At the r2SCAN's bands fitted to HSE06's (with spin-orbit coupling) level, Y$_3$Au$_3$BiSb$_3$ (R3c) (temperature: 300, bands: hse06, carriers: holes, doping: 19) shows a band gap of the bands used, in HSE06 with spin-orbit coupling of 0.75 eV.
At the r2SCAN's bands fitted to HSE06's (with spin-orbit coupling) level, MgBe$_2$Se$_3$ (Cc) shows a band gap of the bands used, in HSE06 with spin-orbit coupling of 3.41 eV.